Simulation summary

VMoMnGe (space group #216) | DFT-LDA (remark: not the ground state; doubtful) | cell volume V (16 atoms) 204.8 Å³ | volume per atom 12.80 Å³